Cd4N2BrI (space group R-3m) | optB88-vdW | cell volume V (hexagonal axes) 484.7 Å³ | number of formula units Z 3
Ta3MoRu4Au4 (space group Imm2) | MACE-MPA-0 (machine-learned potential) | cell volume V (Z = 2) 391.8 Å³
CaLa2P (space group R-3m) | r2SCAN+SOC | cell volume V (hexagonal axes) 452.7 Å³ | number of atoms in the cell 12
CsAgZrS3 (space group P21/m) | r2SCAN+rVV10 | cell volume V 307.7 Å³ | number of atoms in the cell 12 | volume per atom 25.64 Å³
Mg2Ge2As3P (space group C2) | PBEsol | cell volume V 383.6 Å³ | number of formula units Z 2
Hf10CuGa2Sb5 (space group Cm) | r2SCAN+rVV10 | cell volume V (Z = 2) 709.2 Å³ | volume per atom 19.70 Å³
beta-triniobium octabromide | revPBE (remark: it relaxed far from the starting structure) | cell volume V (hexagonal axes, 66 atoms) 2411 Å³ | volume per atom 36.53 Å³
NbRuN2 (space group Pmc21) | r2SCAN | cell volume V (8 atoms) 96.00 Å³
CrV2Te4 (space group Cm) | PET-OMat-S (machine-learned potential) (remark: doubtful: it relaxed to a cell whose proportions differ from the given one's by over 8%) | cell volume V (14 atoms) 340.6 Å³
CuAl5 (space group P-3m1) | PBEsol | cell volume V 91.25 Å³ | number of formula units Z 1 | volume per atom 15.21 Å³
WAg5 (space group R32) | r2SCAN | cell volume V (hexagonal axes) 303.4 Å³ | number of atoms in the cell 18
HfNb2C2N (space group P3m1) | PBEsol | cell volume V (Z = 1) 67.27 Å³